DFT results

formula & space group & system & theory & result \\
\hline
Al4MgO7 & C2/c, No. 15 & - & r2SCAN & net spin moment 0.00 μB per atom \\
Ga4HoTi2 & I4/mmm, No. 139 & - & r2SCAN & incompressibility 104 GPa \\
Ce2GaN5Nb & Cmc2_1, No. 36 & - & r2SCAN & average Bader charge of Ce 1.99 e; average Bader charge of Ga 1.60 e; average Bader charge of Nb 2.31 e; average Bader charge of N -1.58 e \\
Ti2Au & I4/mmm & - & AM05 & elastic stiffness coefficient c13 139.8 GPa; elastic stiffness coefficient c33 175.1 GPa; elastic stiffness coefficient c44 100.5 GPa; Voigt-Reuss-Hill Poisson ratio ν_VRH 0.335; polycrystalline longitudinal elastic wave velocity vl 4.741 km/s; polycrystalline transverse sound velocity 2.360 km/s \\
CdCu2GeSTe3 & Cm, No. 8 & at a temperature of 300 K & r2SCAN+rVV10 & median mean free path (MFP) of heat-conducting phonons 110 nm; median speed of heat-carrying phonons 1.9 km/s; median relaxation time τ of the heat carriers 51 ps \\
Zr2CuP & Amm2 & - & r2SCAN & ε″ (interband, 0.5 eV) 23; ε″ (interband, 0.75 eV) 23; ε″ (interband, 1 eV) 21; ε″ (interband, 1.25 eV) 15; ε″ (interband, 1.5 eV) 16; ε″ (interband, 2 eV) 17 \\
BiK2Sc5Te10 & C2/m, No. 12 & temperature: 300, mass of: K, mass: 204.4 & Boltzmann equation in PET-MAD, on a structure that the potential relaxed and DFT didn't, with K's mass set to 204.4 & orientationally averaged κph at T = 300 K from the BTE with a machine-learned force field and an artificial mass for one element 0.74 W/(m K); largest eigenvalue of the κl tensor at 300 K (Peierls–Boltzmann equation, machine-learned force field, mass of one species rescaled) 1.18 W/(m K); lattice thermal conductivity along the least conductive direction at 300 K (BTE, machine-learned potential, atomic mass of one element changed) 0.38 W/(m K); κL,max/κL,min at 300 K with the mass of one element altered (MLIP, BTE) 3.08; directionally averaged lattice thermal conductivity of the isotopically pure crystal at 300 K from the Boltzmann transport equation using a machine-learned interatomic potential, with a modified mass for one element 0.75 W/(m K); mean relative phonon linewidth at 300 K (BTE, machine-learning potential, one element's mass changed) 3.12 % \\
AsIrSb & P2_1/c, No. 14 & - & r2SCAN+rVV10 & net spin moment 0.00 μB per atom \\